DFT results

Q: What does MACE-MPA-0 (machine-learned potential) give for Be₄OsGe (space group F4̄3m)?
A: The heat of formation is -0.19 eV per atom.

Q: What does r2SCAN give for NbMnNiAl (space group F-43m)?
A: The elastic stiffness c44 is 117.2 GPa, the Poisson's ratio (Hill) is 0.325, the longitudinal sound velocity vl (polycrystalline) is 6.493 km s⁻¹, the transverse sound velocity vt of the polycrystalline aggregate is 3.308 km s⁻¹ and the Debye temperature (elastic) is 467.3 K.